First-principles data

| compound | symmetry | system | functional | remark | result |
|---|---|---|---|---|---|
| HgGeS | Cmc21 | - | HSE06 | - | calculated direct gap Eg^dir 0.84 eV |
| CrRh3 | Pm-3m | - | SevenNet-0 (machine-learned potential) | - | mean atomic volume 13.8 Å³/atom |
| Mo2Ru3Ni | P3m1 | +0.75% shear strain between [11-20] and [1-100] | HSE06 | - | density of states within about 0.2 eV of the Fermi energy 0.774 states/eV per atom; strain energy per atom 0.210 meV atom⁻¹; σ_shear 0.704 GPa |
| VMnAl2(110) surface | F-43m | 16.6 Å film | PBEsol | doubtful | γ_surf 2.22 J/m2 |
| Zr2AuGa | P4/mmm | - | r²SCAN | - | free-carrier plasma frequency 4.93 eV; rms electron group velocity at EF 4.51 ×10⁵ m/s; electrical resistivity times electron MFP 10.1 ×10⁻¹⁶ Ω m²; smallest principal plasma frequency 3.54 eV; maximum plasma frequency 5.49 eV; product of resistivity and electron mean free path along the most favourable axis 7.82 ×10⁻¹⁶ Ω m² |
| NiCr2Se4 | C2/m | at 300 K | r²SCAN | - | phonon frequency at 50% of cumulative κ_lat (grain size 100 nm) 78 cm-1; phonon frequency at 90% of cumulative κ_lat (grain size 100 nm) 148 cm-1 |
| In3BAs3Sb | Pmm2 | - | PET-MAD-S 1.6 (machine-learned potential) | - | lowest zone-center optical phonon frequency (negative if imaginary) 40.16 cm-1 |
| Cu2ZnSnS4 (copper zinc tin sulphide) | I-42m | Rh(Zn) center, 1 in 4 | B3LYP | doubtful: the result may owe much to the strain of another method's geometry | calculated energy separation between the highest filled and lowest empty states 0.000 eV; net spin magnetic moment per cell 0.999 μB; maximum atom-resolved spin moment 0.570 μB |
| PdAgSb6 | C2/m | - | r2SCAN+rVV10 | - | Pd 4d electron count per atom (filled states) 9.2; centre of gravity of the occupied Pd 4d states with respect to the Fermi energy -3.90 eV; Ag 4d electron count per atom (filled states) 9.7; centre of gravity of the occupied Ag 4d states with respect to the Fermi energy -5.42 eV; Sb 5s electron count per atom (filled states) 1.8; centre of gravity of the occupied Sb 5s states with respect to the Fermi energy -9.39 eV |
| FeP4O11 (iron(II) ultraphosphate) | P-1 | - | HSE06 | - | electronic part of the relative permittivity (εel) 2.51; index of refraction 1.58; linear birefringence 0.013; sub-bandgap reflectance 0.051; clamped-ion polarisability 16.3 Å³ per formula unit |
| BaSn2O3 | C2/c | La(Ba) center | r2SCAN with HSE06 band edges | further charges may be stable | (0/1+) thermodynamic transition level above the valence band edge 1.59 eV |
| LiGaSiSe4 | I-4 | - | PBEsol | - | lowest zone-center optical phonon frequency (negative if imaginary) 64.33 cm-1; average ε∞ 6.231; mean long-wavelength refractive index 2.496; birefringence (ne − no) 0.041 |
| Ir2CoAl4 | P4/mmm | - | WC | - | density of states within about 0.2 eV of the Fermi energy 0.416 states/eV per atom; spin polarisation of the electronic states near the Fermi level 27.62 %; maximum atom-resolved spin moment 0.464 μB |
| ScGa2Te4 | R-3m | - | r2SCAN+rVV10 | - | mean atomic volume 30.6 Å³/atom |
| BeO | P63mc | Si migration by the interstitial mechanism, wurtzite, charge 0 | r²SCAN | The test that the top is a first-order saddle didn't settle | migration barrier in the (0 0 1) plane 0.54 eV; upper limit of the migration energy for three-dimensional diffusion 0.82 eV |
| KNbB2O6 | Pmn21 | - | r²SCAN | - | O 2p electron count per atom (filled states) 4.9; oxygen 2p band centre (filled states only, valence band top at zero) -2.59 eV |